O8Pd3Sr2 (R-3m) by r2SCAN meta-GGA → isochoric heat capacity C_V at T = 50 K 34 J/(mol K), isochoric heat capacity C_V at T = 100 K 91 J/(mol K), isochoric heat capacity C_V at T = 200 K 190 J/(mol K), isochoric heat capacity C_V at T = 298 K 246 J/(mol K), isochoric heat capacity C_V at T = 600 K 300 J/(mol K), isochoric heat capacity C_V at T = 1000 K 316 J/(mol K)
Bi2CaMn2 (P21/m) by r2SCAN meta-GGA → isochoric heat capacity C_V at T = 50 K 60.5 J/(mol K), isochoric heat capacity C_V at T = 100 K 98.5 J/(mol K), isochoric heat capacity C_V at T = 200 K 117.0 J/(mol K), isochoric heat capacity C_V at T = 298 K 121.0 J/(mol K), isochoric heat capacity C_V at T = 600 K 124.0 J/(mol K), isochoric heat capacity C_V at T = 1000 K 124.5 J/(mol K)
MgP2 (Pna21) by r2SCAN meta-GGA → isochoric heat capacity C_V at T = 50 K 11.4 J/(mol K), isochoric heat capacity C_V at T = 100 K 29.7 J/(mol K), isochoric heat capacity C_V at T = 200 K 53.7 J/(mol K), isochoric heat capacity C_V at T = 298 K 63.6 J/(mol K), isochoric heat capacity C_V at T = 600 K 71.7 J/(mol K), isochoric heat capacity C_V at T = 1000 K 73.8 J/(mol K)
CaGeMn (P4/nmm) by r2SCAN meta-GGA → isochoric heat capacity C_V at T = 50 K 18.9 J/(mol K), isochoric heat capacity C_V at T = 100 K 48.3 J/(mol K), isochoric heat capacity C_V at T = 200 K 66.3 J/(mol K), isochoric heat capacity C_V at T = 298 K 70.8 J/(mol K), isochoric heat capacity C_V at T = 600 K 73.8 J/(mol K), isochoric heat capacity C_V at T = 1000 K 74.4 J/(mol K)